Calculated properties

[r2SCAN] TiTa2Nb2 intermetallic (space group I4/mmm, #139), (110) facet (remark: on (110), with the saddle 0.59 eV below the gas): barrier to splitting gaseous NH3 in r2SCAN = 0.00 eV